DFT results

PbSSnTe in P2/m
functional: vdW-DF3-opt1
remark: doubtful: it includes the strain energy of another functional's geometry
formation energy from the elements: -0.45 eV/atom